Simulation summary

1. Ba2In7Zn [P-4m2, tetragonal]: r2SCAN+rVV10 total magnetic moment per formula unit 0.00 μB
2. CrO6RuSn [P42nm, tetragonal]: r2SCAN+U total magnetic moment 0.00 μB per formula unit
3. Sc2FeCu [Fm-3m]: r²SCAN magnetic moment 0.00 μB per formula unit
4. B4CKN3 [Cmcm, orthorhombic]: r²SCAN total magnetic moment 0.00 μB per formula unit
5. Na4S4Sn [P-421c, tetragonal]: r²SCAN magnetic moment 0.00 μB/formula unit
6. BaSrIn2Se5 [Cc]: r²SCAN net magnetic moment 0.00 μB/formula unit
7. hexagonal Si3Ta5: GGA-PBE magnetic moment 0.00 μB per formula unit
8. Fe6GaGe [P4/mmm]: LAK total spin moment 15.44 μB per formula unit
9. Ba3O5 [I4/mmm, tetragonal]: r²SCAN magnetic moment per formula unit 0.00 μB
10. Cr2GeSe6Zr [Fdd2, orthorhombic]: r²SCAN net magnetic moment 6.0 μB/formula unit
11. rutile-type F2Fe: GGA-PBE (remark: doubtful: it relaxed to a cell whose proportions differ from the given one's by over 8%) total spin moment per formula unit 0.00 μB
12. RbCuF3 [C2/c]: r²SCAN (remark: the magnetic order is undecided) total spin moment per formula unit 0.00 μB